Q: What does PBEsol give for BeCd$_2$S$_2$Se in Imm2, orthorhombic?
A: The cell volume is 262.3 Å³, the number of formula units Z is 2 and the volume per atom is 21.85 Å³.

Task: estimate the r2SCAN+rVV10 result for Rb2(OH)2·H2O in Pm.
Answer: unit cell volume 121.2 Å³, number of formula units Z 1 and volume per atom 13.47 Å³

Q: What does PET-OMat-S (machine-learned potential) give for Hf$_2$Co$_4$Ga$_3$ in C2/m, monoclinic?
A: The unit cell volume is 254.7 Å³ and the number of atoms in the cell is 18.

Q: What does r2SCAN+rVV10 give for Na$_2$SmTbSe$_4$ in P2/m, monoclinic?
A: The unit cell volume (Z = 1) is 205.5 Å³.